| formula | symmetry | functional | result |
|---|---|---|---|
| AlEuLiF6 | F-43m | r2SCAN meta-GGA | unit cell volume 434.5 Å³; number of formula units Z 4 |
| PdBa2HO2 | Immm | r2SCAN+rVV10 | unit cell volume (12 atoms) 202.2 Å³ |
| AlSnAsO6 | P312 | r2SCAN meta-GGA | volume of the unit cell 88.47 Å³; number of atoms in the cell 9 |
| InCd2KTe3Se | Cm | r2SCAN+D3(BJ)-ATM | volume of the unit cell (Z = 2) 552.0 Å³; volume per atom 34.50 Å³ |
| Ti6MnSn2 | P-62m | r2SCAN meta-GGA | unit cell volume 158.8 Å³; number of formula units Z 1 |
| Al2Ga3P2Sb3 | R3m | DFT (PBEsol) | unit-cell volume (hexagonal axes) 752.8 Å³; number of formula units Z 3 |
| Rh3Ca3NaH12 | R-3m | r2SCAN meta-GGA | unit cell volume (hexagonal axes) 690.3 Å³; number of formula units Z 3; volume per atom 12.11 Å³ |
| SnSiS4 | C2 | DFT (PBEsol) | unit cell volume (24 atoms) 640.9 Å³; volume per atom 26.70 Å³ |